Simulation summary

[DFT (r2SCAN)] V2Co3Rh3 in Pmmm, no. 47: cell volume = 99.84 Å³, number of atoms in the cell = 8
[BEEF-vdW] 1T-PtS2 (remark: doubtful: it relaxed to a cell whose proportions differ from the given one's by over 8%): volume of the conventional unit cell = 64.77 Å³, number of formula units Z = 1
[DFT (r2SCAN)] Ta3MnRu2 in Cmmm, no. 65: volume of the unit cell (Z = 4) = 365.8 Å³
[DFT (PBEsol)] Zr2TiAg in P42/mmc, no. 131: volume of the unit cell (Z = 2) = 153.7 Å³
[r2SCAN+rVV10] K2Ca2OTe2 in I4/mmm, no. 139: cell volume = 398.9 Å³, number of atoms in the cell = 14
[DFT (PBEsol)] LaTiSi in P4/nmm, no. 129: unit cell volume (6 atoms) = 130.2 Å³
[DFT (r2SCAN)] La2CoNi3Si4 in P-4m2, no. 115: volume of the conventional unit cell = 163.0 Å³, number of formula units Z = 1
[PET-OMAD-S+D3(BJ) (machine-learned potential)] Sb2Se3 in Pnma, no. 62: conventional cell volume (20 atoms) = 491.6 Å³
[hybrid DFT (HSE06)] TaGa2Al in I-4m2: unit-cell volume = 125.0 Å³, number of atoms in the cell = 8
[DFT (r2SCAN)] CaNi3GeO8 in R-3m, no. 166: unit-cell volume (hexagonal axes, Z = 3) = 455.1 Å³
[DFT (r2SCAN)] ZrV3C4 in R-3m, no. 166: conventional cell volume (hexagonal axes, 24 atoms) = 238.0 Å³, volume per atom = 9.916 Å³
[r2SCAN+U] YMnCrO6 in P-31c: unit cell volume (Z = 2) = 202.3 Å³, volume per atom = 11.24 Å³
[DFT-LDA] Cd2SSe in P3m1, no. 156: volume of the unit cell = 202.8 Å³, number of formula units Z = 2
[MACE-MPA-0 (machine-learned potential)] Ta2HfSiC4 in P3m1: unit cell volume (8 atoms) = 109.5 Å³
[DFT-LDA] Si5C in P3m1, no. 156: cell volume V (6 atoms) = 97.76 Å³, volume per atom = 16.29 Å³
[DFT (PBEsol)] SnSiGe2 in Pmm2, no. 25: volume of the unit cell = 99.18 Å³, number of formula units Z = 1